First-principles data

V4FeSe4 [I4/m] was studied in r2SCAN (remark: doubtful), where its total magnetic moment equals 0.13 μB/formula unit.

TlInSe2 [P2/m] was studied in r2SCAN+rVV10, where its total spin moment equals 0.00 μB per formula unit.

Within r2SCAN, NaYHf2O6 [Imm2, orthorhombic] is found to have a net magnetic moment of 0.00 μB/formula unit.

orthorhombic VPO4 [Cmcm, orthorhombic] was studied in r2SCAN+U, where its total spin moment per formula unit equals 0.00 μB.

Na2Ta5N8 [P2/m, monoclinic] was studied in r2SCAN, where its magnetic moment per formula unit equals 0.00 μB.

Within PBEsol, MnCo3 [Pm-3m, cubic] is found to have a net moment per formula unit of 1.39 μB.

Within HSE06, MnCu5 [Amm2] (remark: not the ground state) is found to have a total magnetic moment of 4.35 μB/formula unit.

MnAu3In [P21/m] was studied in r2SCAN (remark: other calculations of this phase find no net moment), where its net magnetic moment equals 4.37 μB per formula unit.

Within r2SCAN+U+rVV10, Tl4MnBr6 [Im-3m, cubic] is found to have a net moment of 0.00 μB/formula unit.

Ba12CoHf10NbO36 [R3m] was studied in r2SCAN+rVV10, where its total magnetic moment equals 0.00 μB per formula unit.

Within r2SCAN, Co5Ge [P-62m] is found to have a total magnetic moment per formula unit of 8.53 μB.

TaVPd10 [C2/m, monoclinic] was studied in HSE06 (remark: another spin order may be lower), where its magnetic moment equals 2.01 μB/formula unit.

PdAu3In [Cmcm] was studied in r2SCAN, where its magnetic moment equals 0.00 μB per formula unit.

Within r2SCAN, cubic EuTiO3 (remark: the magnetic order is undecided) is found to have a net moment per formula unit of 0.00 μB.

Sr2Pt6Si [R-3m, rhombohedral] was studied in r2SCAN, where its magnetic moment per formula unit equals 0.00 μB.

Within r2SCAN+D3(BJ), stranskiite (CuZn2As2O8) (remark: other calculations of this phase find no net moment) is found to have a total magnetic moment of 1.00 μB/formula unit.

Within r2SCAN, VIrP [Pnma, orthorhombic] is found to have a total spin moment of 0.00 μB per formula unit.

Within r2SCAN, K3SbS3 [R3c, rhombohedral] is found to have a total magnetic moment per formula unit of 0.00 μB.

Mn3CoPdNi [P4mm, tetragonal] was studied in PBEsol (remark: another spin order may be lower), where its M_tot per f.u. equals 13.55 Bohr magnetons.

Ga2BiSb [I-42d] was studied in PBE, where its total spin moment per formula unit equals 0.00 μB.

Within r2SCAN, BaV3Rh5 [Cmcm, orthorhombic] is found to have a magnetic moment per formula unit of 0.00 μB.

Within r2SCAN, RuAg3 [Cmmm, orthorhombic] (remark: another spin order may be lower) is found to have a magnetic moment per formula unit of 1.44 μB.

Within r2SCAN, YPaO4 [I4_1/amd, tetragonal] is found to have a magnetic moment per formula unit of 0.00 μB.

Within HSE06, Li2Hg2S3 [I-4m2, tetragonal] is found to have a total spin moment of 0.00 μB/formula unit.

Within r2SCAN, LiRh2B2 [I41/amd] is found to have a total magnetic moment of 0.00 μB per formula unit.

Within PBE, V3O2N2H [P-6m2] is found to have a magnetic moment per formula unit of 0.00 μB.

Bi3S4 [R-3m, rhombohedral] was studied in r2SCAN+rVV10, where its magnetic moment equals 0.00 μB/formula unit.

Na2CrFeF6 [C2/m, monoclinic] was studied in HSE03 (remark: another spin order may be lower), where its magnetic moment equals 8.0 μB/formula unit.

LiV2O4 [Fd-3m, cubic] was studied in LDA, where its total magnetic moment equals 2.20 μB per formula unit.

Within r2SCAN, CaHg3 [P6_3/mmc, hexagonal] is found to have a total magnetic moment per formula unit of 0.00 μB.

MnSnF6 [Fm-3m, cubic] was studied in AM05 (remark: not the ground state), where its magnetic moment equals 5.00 μB per formula unit.

Ni3ZnN [Cmcm, orthorhombic] was studied in r2SCAN, where its magnetic moment equals 0.00 μB per formula unit.